At the DFT (r2SCAN) level, ScLuO3 [R-3] shows a mean linear thermal expansion coefficient at room temperature within the full quasi-harmonic approximation (r2SCAN) of 6.6 ppm/°C and a degree of cancellation of the positive thermal expansivity contribution by negative-γ phonon modes at room temperature (r2SCAN meta-GGA) of 1 %.